At the PBEsol + SOC level, Pt5AgSi (P4/mmm) shows a TCR at 300 K of 0.35 % per K, a volume resistivity at 77 K of 3.3 uOhm cm, a resistivity of a 8 nm nanowire along the most favorable of the three axes at 300 K of 28 uOhm cm, an electronic mean free path λ at T = 300 K weighted by contribution to the current of 8.0 nm, a τ_Drude (300 K) of 13 fs and a κ_e (Wiedemann–Franz, 300 K) of 44 W/(m·K).
According to r²SCAN, Y4Sb3Te (No. 47) has a TCR at 300 K of 0.36 % per K, a volume resistivity at 77 K of 3.4 uOhm cm, a resistivity of a 8 nm nanowire along the most favorable of the three axes at 300 K of 40 uOhm cm, an electronic mean free path λ at T = 300 K weighted by contribution to the current of 15 nm, a τ_Drude (300 K) of 20 fs and a κ_e (Wiedemann–Franz, 300 K) of 36 W/(m·K).
According to r²SCAN, Pt5ZnP (No. 123) has a TCR at 300 K of 0.35 % per K, a volume resistivity at 77 K of 3.7 uOhm cm, a resistivity of a 8 nm nanowire along the most favorable of the three axes at 300 K of 35 uOhm cm, an electronic mean free path λ at T = 300 K weighted by contribution to the current of 9.5 nm, a τ_Drude (300 K) of 13 fs and a κ_e (Wiedemann–Franz, 300 K) of 39 W/(m·K).
At the r²SCAN level, YHfPd4Al2 (No. 187) shows a TCR at 300 K of 0.36 % per K, a volume resistivity at 77 K of 3.6 uOhm cm, a resistivity of a 8 nm nanowire along the most favorable of the three axes at 300 K of 26 uOhm cm, an electronic mean free path λ at T = 300 K weighted by contribution to the current of 6.2 nm, a τ_Drude (300 K) of 10 fs and a κ_e (Wiedemann–Franz, 300 K) of 35 W/(m·K).
At the r²SCAN level, ErP (Fm-3m) shows a TCR at 300 K of 0.41 % per K, a volume resistivity at 77 K of 2.2 uOhm cm, a resistivity of a 8 nm nanowire along the most favorable of the three axes at 300 K of 100 uOhm cm, an electronic mean free path λ at T = 300 K weighted by contribution to the current of 29 nm, a τ_Drude (300 K) of 42 fs and a κ_e (Wiedemann–Franz, 300 K) of 26 W/(m·K).
At the PBEsol + SOC level, Zr3RhIrIn3 (No. 174) shows a TCR at 300 K of 0.35 % per K, a volume resistivity at 77 K of 6.6 uOhm cm, a resistivity of a 8 nm nanowire along the most favorable of the three axes at 300 K of 27 uOhm cm, an electronic mean free path λ at T = 300 K weighted by contribution to the current of 6.5 nm, a τ_Drude (300 K) of 13 fs and a κ_e (Wiedemann–Franz, 300 K) of 19 W/(m·K).
According to r²SCAN, Sc4RhPd3 (No. 123) has a TCR at 300 K of 0.35 % per K, a volume resistivity at 77 K of 2.3 uOhm cm, a resistivity of a 8 nm nanowire along the most favorable of the three axes at 300 K of 16 uOhm cm, an electronic mean free path λ at T = 300 K weighted by contribution to the current of 8.8 nm, a τ_Drude (300 K) of 12 fs and a κ_e (Wiedemann–Franz, 300 K) of 64 W/(m·K).
According to PBEsol + SOC, BaPt2Al5 (Immm) has a TCR at 300 K of 0.37 % per K, a volume resistivity at 77 K of 3.4 uOhm cm, a resistivity of a 8 nm nanowire along the most favorable of the three axes at 300 K of 29 uOhm cm, an electronic mean free path λ at T = 300 K weighted by contribution to the current of 10 nm, a τ_Drude (300 K) of 12 fs and a κ_e (Wiedemann–Franz, 300 K) of 35 W/(m·K).